Be2KBO3Cl2 in R32, #155 | PBE | unit cell volume (hexagonal axes) 454.5 Å³ | number of formula units Z 3
TiMoN2 in P4/mmm | PBEsol | unit cell volume (Z = 1) 38.37 Å³
ReNaP2 in P63/mmc, #194 | r2SCAN+rVV10 | unit cell volume (8 atoms) 135.8 Å³
ZrSnPt2Se8 in Pm | rev-vdW-DF2 | unit cell volume (12 atoms) 284.3 Å³
ZnTiMg in P4/nmm, #129 | r2SCAN | unit cell volume (6 atoms) 105.0 Å³ | volume per atom 17.49 Å³
Ga2TeSe in R3m, #160 | PBE+D3(BJ) | unit cell volume (hexagonal axes) 324.9 Å³ | number of formula units Z 3 | volume per atom 27.08 Å³
anti-La2O3-type magnesium nitride | r2SCANh | unit cell volume 56.70 Å³ | number of atoms in the cell 5
PbSe2 in I4/mcm | MACE-MPA-0 (machine-learned potential) | unit cell volume 329.3 Å³ | number of formula units Z 4